r2SCAN meta-GGA run on FeSc₃C₃ in Cmcm finished: magnetic moment per atom = 0.00 Bohr magnetons per atom
r²SCAN+SOC run on famatinite-type Cu₃AsSe₄ (remark: The undoped crystal's own electrons and holes change the coefficient by 10 μV/K or more up to 10²¹ per cm³ at 300 K, up to 10²¹ at 600 K and up to 10²¹ at 900 K, and the second set's often at heavier doping and lower temperature too. Those values hang on the overlap, and on giving electrons and holes the same relaxation time. r2SCAN can close a real gap. HSE06 gives these bands no gap) finished: intrinsic electrical conductivity in the a direction divided by the relaxation time at 300 K = 69 ×10¹⁸ per Ω m s, intrinsic electrical conductivity in the a direction divided by the relaxation time at 600 K = 74 ×10¹⁸ per Ω m s, intrinsic electrical conductivity in the a direction divided by the relaxation time at 900 K = 81 ×10¹⁸ per Ω m s, conductivity-to-relaxation-time ratio (undoped, c direction, 300 K) = 53 ×10¹⁸ per Ω m s, conductivity-to-relaxation-time ratio (undoped, c direction, 600 K) = 54 ×10¹⁸ per Ω m s, conductivity-to-relaxation-time ratio (undoped, c direction, 900 K) = 57 ×10¹⁸ per Ω m s
r²SCAN+rVV10 run on RhPt₃Te₈ in C2/m finished: Pt 5d projected DOS at the Fermi level (states/eV per Pt atom) = 0.088, Rh 4d projected DOS at the Fermi level (states/eV per Rh atom) = 0.12, Te 5s projected DOS at the Fermi level (states/eV per Te atom) = 0.011, Te 5p projected DOS at the Fermi level (states/eV per Te atom) = 0.20
r²SCAN+rVV10 run on C₁₄H₁₁NO in P2₁ finished: elastic constant C11 = 11.1 GPa, elastic constant C12 = 7.0 GPa, elastic constant C13 = 10.5 GPa, elastic constant C22 = 41.9 GPa, elastic constant C23 = 8.0 GPa, elastic constant C33 = 19.6 GPa
HISS run on V₃WSi₃Ge in Pm finished: calculated E_gap = 0.00 eV
r2SCAN meta-GGA run on taaffeite (Al₈BeMg₃O₁₆) finished: centre wavenumber of the strongest Raman band = 418 cm^-1, percent area of the most intense Raman band = 17, orientationally averaged clamped-ion permittivity = 2.92
BEEF-vdW run on HgZnGe₂P₃As in P1 (remark: doubtful: it includes the strain energy of another functional's geometry) finished: ΔHf = -0.02 eV/atom
r²SCAN+SOC run on FeK₃As₂ in Ibam finished: magnetic anisotropy energy density = 0.11 MJ/m³, magnetic anisotropy ΔE = 0.13 meV per magnetic atom
r2SCAN meta-GGA run on Sn₂RhMg₄ in Cmmm finished: EFG Vzz (Rh) = 1.32 ×10²¹ V/m², Rh quadrupolar asymmetry parameter ηQ = 0.11, EFG Vzz (Sn) = 2.88 ×10²¹ V/m², Sn quadrupolar asymmetry parameter ηQ = 0.94
r²SCAN+rVV10 run on Cs3Ca2At2Cl5 in I4/mmm finished: average Cs Bader charge = 0.84 e, average Ca Bader charge = 1.58 e, average At Bader charge = -0.76 e, average Cl Bader charge = -0.83 e
HSE06 hybrid DFT run on Zn₄CdSe₄S in Imm2 finished: calculated minimum direct energy gap = 2.24 eV, mass density = 5.08 g cm⁻³, energy relative to competing phases = 13 meV per atom
r2SCAN meta-GGA run on Sr3PtO6 in R-3, at 300 K finished: frequency at 50% cumulative lattice thermal conductivity for 100 nm grains = 56 cm^-1, frequency at 90% cumulative lattice thermal conductivity for 100 nm grains = 142 cm^-1